{"formula": "MnPt₂AsF₃", "sg": "Imma", "xc": "r2SCAN+rVV10", "unit cell volume (28 atoms) [Å³]": 428.1, "volume per atom [Å³]": 15.29}
{"formula": "Ga2AlAsSb2", "sg": "P3m1", "xc": "PBEsol", "unit cell volume (Z = 1) [Å³]": 160.7}
{"formula": "BaAg2Al", "sg": "R-3m", "xc": "MACE-MPA-0 (machine-learned potential)", "unit cell volume (hexagonal axes, Z = 3) [Å³]": 330.4}
{"formula": "CsNaAg₄Te₃", "sg": "P4/mmm", "xc": "PBE", "unit cell volume (9 atoms) [Å³]": 261.1}